First-principles data

Within r2SCAN, Sr3CuAg2As3 (R32) (at 4 GPa) is found to have a relative change in volume ΔV/V0 of -6.059 %.
tetragonal Pr2Zr2O5S2 (I4/mmm) (at 2.5 GPa) was studied in PBEsol, where its relative change in volume ΔV/V0 equals -1.905 %.
tetragonal SrCaMgAl7 (P-4m2) (at 6 GPa) was studied in r2SCAN, where its relative change in volume ΔV/V0 equals -8.570 %.
tetragonal GeSi3 (P-4m2) (at 6 GPa) was studied in PBEsol, where its relative change in volume ΔV/V0 equals -5.810 %.